Simulation summary

When ThBC [P4122] is calculated with r2SCAN, the unit cell volume (24 atoms) is 364.6 Å³ and the volume per atom is 15.19 Å³.
When C22H16Cd2N6O8 [P-1, #2] is calculated with r2SCAN+rVV10, the unit cell volume (Z = 1) is 557.3 Å³ and the volume per atom is 10.32 Å³.
When NbMo4Si [Amm2, #38] is calculated with HSE06, the unit cell volume (Z = 2) is 182.6 Å³.
When SeS [P1] is calculated with HSE06+D3, the unit cell volume is 173.9 Å³, the number of formula units Z is 3 and the volume per atom is 28.99 Å³.
When CsMg4SbP2 [P4/mmm, #123] is calculated with PBEsol, the unit cell volume (8 atoms) is 216.5 Å³.
When SrCuSn [P63/mmc] is calculated with optB88-vdW, the unit cell volume (6 atoms) is 166.6 Å³.
When La2YScO6 [P-6m2, #187] is calculated with PBEsol, the cell volume V (10 atoms) is 192.8 Å³ and the volume per atom is 19.28 Å³.
We ran r2SCAN on In2Al2N3As [P-4m2, #115] and found that its unit-cell volume (8 atoms) is 122.8 Å³ and its volume per atom is 15.35 Å³.
We ran PBEsol on VFe5Co4 [P4/mmm, #123] (remark: doubtful) and found that its volume of the unit cell (Z = 1) is 110.4 Å³.
When TaNb [R-3m] is calculated with r2SCAN, the conventional cell volume (hexagonal axes) is 333.4 Å³ and the number of atoms in the cell is 18.
We ran r2SCAN on Pt2B [P4/mmm, #123] and found that its cell volume V is 38.86 Å³, its number of formula units Z is 1 and its volume per atom is 12.95 Å³.
We ran LDA on Cd5SSe2Te2 [Imm2, #44] and found that its unit cell volume (20 atoms) is 466.1 Å³ and its volume per atom is 23.31 Å³.
When Sc2Hf2Zr3 [C2/m, #12] is calculated with r2SCAN, the unit cell volume (Z = 2) is 323.7 Å³.
We ran r2SCAN on NbO [I-4m2] (remark: doubtful) and found that its cell volume is 50.41 Å³ and its number of formula units Z is 2.
We ran PBEsol on MgZnV2O6 [Amm2, #38] and found that its volume of the unit cell is 277.6 Å³ and its number of formula units Z is 2.
When Ta2AsP [Imm2, #44] is calculated with PET-MAD-S 1.6 (machine-learned potential), the cell volume is 132.1 Å³, the number of atoms in the cell is 8 and the volume per atom is 16.51 Å³.
When EuRhC2 [Amm2, #38] is calculated with r2SCAN, the unit cell volume is 116.1 Å³ and the number of formula units Z is 2.
We ran r2SCAN on Na3Al3(BO3)4 [I-43d, #220] and found that its cell volume (88 atoms) is 1237 Å³.
When LiHfRhGe [F-43m] is calculated with HSE06, the unit cell volume (16 atoms) is 234.4 Å³.
We ran MEAM (force field) on PtCu [Pm-3m, #221] and found that its cell volume V is 25.71 Å³ and its number of atoms in the cell is 2.
When Li2Ga2SeSTe2 [P1, #1] is calculated with r2SCAN, the unit cell volume is 204.7 Å³ and the number of formula units Z is 1.
We ran MACE-MPA-0 (machine-learned potential) on rock-salt LaTe [Fm-3m] and found that its unit cell volume (8 atoms) is 272.8 Å³.
We ran r2SCAN on LaYPt2 [Amm2, #38] and found that its unit cell volume is 189.5 Å³ and its number of atoms in the cell is 8.
When Sr2TaNO3 [Cmcm, #63] is calculated with r2SCAN, the unit cell volume is 413.1 Å³, the number of atoms in the cell is 28 and the volume per atom is 14.75 Å³.
When LiRh2Ge [Fm-3m, #225] is calculated with AM05, the unit cell volume is 198.0 Å³ and the number of atoms in the cell is 16.
When TiVS4 [P2/m, #10] is calculated with HSE06+D3(BJ), the cell volume V is 103.6 Å³ and the number of formula units Z is 1.
When Mn2Sn [P63/mmc, #194] is calculated with r2SCAN, the cell volume V (6 atoms) is 106.4 Å³.
We ran r2SCAN on AgAlSe2 [Amm2, #38] and found that its unit cell volume is 800.3 Å³ and its number of formula units Z is 8.
We ran r2SCAN on Ag2Al2GeO6 [C2/m, #12] and found that its unit cell volume is 261.8 Å³, its number of atoms in the cell is 22 and its volume per atom is 11.90 Å³.
When CO2 [P42/mnm, #136] is calculated with r2SCAN+rVV10, the unit cell volume is 80.94 Å³ and the number of atoms in the cell is 6.
We ran MACE-MPA-0 (machine-learned potential) on Sr2Pb2S2TeSe [Pm, #6] and found that its unit cell volume is 245.9 Å³ and its number of formula units Z is 1.
When NbIrPb [F-43m, #216] is calculated with HISS, the volume of the conventional unit cell is 242.5 Å³ and the number of formula units Z is 4.